[DFT-r2SCAN] Mg₂Te₃O₈ [C2/c], at T = 600 K: frequency below which heat is carried (50%) = 47 cm-1, frequency below which heat is carried (90%) = 268 cm-1